DFT results

C18H24CuN12O10V2 in P-1 | HSE06 | theoretical Eg (direct): 4.27 eV
iron trifluoride (FeF3) in Fd-3m, No. 227, 600 K | r2SCAN+U | frequency below which phonons contribute 50% of κL in 100 nm grains: 62 1/cm | frequency below which phonons contribute 90% of κL in 100 nm grains: 290 1/cm